DFT results

| formula | space group | case | method | result |
|---|---|---|---|---|
| orthorhombic MgZnTe2 | Pmn2_1 | conduction-band electrons | HSE06+SOC | S (300 K, doping 1e+18 cm⁻³) -256 μV/K; S (300 K, doping 1e+19 cm⁻³) -97 μV/K; S (300 K, doping 1e+20 cm⁻³) -35 μV/K |
| monoclinic Ag2Mg3F8 | C2/m | - | r2SCAN meta-GGA | V/N 13.4 Å³ per atom |
| HgSTe (38.1% Te) | P3_221 | random solid solution | r²SCAN+rVV10 | ΔHf -0.18 eV per atom |
| Ba(IO3)2 | C2/c | - | r2SCAN meta-GGA | Ba 5p orbital occupancy per atom 6.0; centre of gravity of the occupied Ba 5p states with respect to the top of the valence band -9.74 eV; I 5p orbital occupancy per atom 2.3; centre of gravity of the occupied I 5p states with respect to the top of the valence band -4.63 eV; O 2p orbital occupancy per atom 5.0; centre of gravity of the occupied O 2p states with respect to the top of the valence band -1.85 eV |